- ScNiPtZn (F-43m): r2SCAN volume-normalized absorption cross section of a small nanosphere in water (400–700 nm) 23 μm²/μm³, volume-normalized absorption cross section of a small nanosphere in water (700–1350 nm) 6.1 μm²/μm³
- Ag3PdBr6Cl2 (C2/m): r2SCAN+rVV10 volume-normalized absorption cross section of a small nanosphere in water (400–700 nm) 24 μm²/μm³, volume-normalized absorption cross section of a small nanosphere in water (700–1350 nm) 12 μm²/μm³
- ErCoGe2 (Cmcm): r2SCAN volume-normalized absorption cross section of a small nanosphere in water (400–700 nm) 15 μm²/μm³, volume-normalized absorption cross section of a small nanosphere in water (700–1350 nm) 8.1 μm²/μm³
- ScNi2Sn (P63/mmc): r2SCAN volume-normalized absorption cross section of a small nanosphere in water (400–700 nm) 17 μm²/μm³, volume-normalized absorption cross section of a small nanosphere in water (700–1350 nm) 6.7 μm²/μm³
- HoMg2Cu9 (P63/mmc): r2SCAN volume-normalized absorption cross section of a small nanosphere in water (400–700 nm) 23 μm²/μm³, volume-normalized absorption cross section of a small nanosphere in water (700–1350 nm) 2.0 μm²/μm³
- LaY2S4 (Cmcm): r2SCAN volume-normalized absorption cross section of a small nanosphere in water (400–700 nm) 3.9 μm²/μm³, volume-normalized absorption cross section of a small nanosphere in water (700–1350 nm) 16 μm²/μm³
- Ba2PdZn6Ga (R-3m): r2SCAN volume-normalized absorption cross section of a small nanosphere in water (400–700 nm) 18 μm²/μm³, volume-normalized absorption cross section of a small nanosphere in water (700–1350 nm) 4.9 μm²/μm³
- YMgPt2Ga4 (Amm2): r2SCAN volume-normalized absorption cross section of a small nanosphere in water (400–700 nm) 17 μm²/μm³, volume-normalized absorption cross section of a small nanosphere in water (700–1350 nm) 5.4 μm²/μm³
- Y4SbS2 (Cmcm): r2SCAN volume-normalized absorption cross section of a small nanosphere in water (400–700 nm) 24 μm²/μm³, volume-normalized absorption cross section of a small nanosphere in water (700–1350 nm) 8.5 μm²/μm³
- AgAu4Bi (P6/mmm): r2SCAN volume-normalized absorption cross section of a small nanosphere in water (400–700 nm) 21 μm²/μm³, volume-normalized absorption cross section of a small nanosphere in water (700–1350 nm) 3.6 μm²/μm³
- Ca2NiSi2 (C2/m): r2SCAN volume-normalized absorption cross section of a small nanosphere in water (400–700 nm) 21 μm²/μm³, volume-normalized absorption cross section of a small nanosphere in water (700–1350 nm) 8.6 μm²/μm³
- La4AsTe3 (Cmmm): r2SCAN+rVV10 volume-normalized absorption cross section of a small nanosphere in water (400–700 nm) 11 μm²/μm³, volume-normalized absorption cross section of a small nanosphere in water (700–1350 nm) 23 μm²/μm³